Computed values

| Formula | Symmetry | Case | Theory | Remark | Result |
|---|---|---|---|---|---|
| orthorhombic Cr3SiB4 | Pmmm | wavelength: 633, thickness: 10 | PBEsol | - | yellowness (b*) 11; chroma √(a*² + b*²) 11; flat-surface solar absorptance 43 %; daylight transmittance at a film thickness of 10 nm 19 %; width of the hyperbolic energy window 0.00 eV; variation of reflectance R with polarisation at 633 nm 7 points |
| Y5Ga2Ge2 | Cmce | - | r²SCAN | - | total magnetic moment per atom 0.0 μ_B/atom |
| BaCuSi2O6 | I4/mmm | - | r²SCAN | - | VB1–VB2 splitting in the spin channel of the VBM 0.79 eV |
| orthorhombic strontium niobium oxide SrNb2O4 | Pbcm | at T = 300 K | r²SCAN | - | median group velocity v_g of the heat carriers in the most thermally resistive direction 2.9 km s⁻¹; κ-weighted median phonon lifetime for transport along the least conductive direction 18 ps |
| zincblende zinc telluride | - | (V_Te + Cl_Te) complex | HSE06 | shallow levels aren't counted | max. stable charge state 3 e |
| AgAu2O4 | I41/a | - | r²SCAN | - | μ_0M 0.13 T |
| P-3m1 CaI2(0001) on P63/mmc BN(0001) | - | - | r2SCAN+rVV10 | - | work of separation per unit area 0.227 J/m2; minimum interfacial distance 3.62 Å; interface dipole Δ 0.108 eV |
| tetragonal mercury beryllium oxide HgBeO2 | I-4m2 | (110) surface | HSE06, as a correction to r2SCAN+rVV10 | - | surface ionization energy I from DFT-HSE06 6.83 eV; surface electron affinity (EA) from the HSE06 hybrid functional 4.66 eV |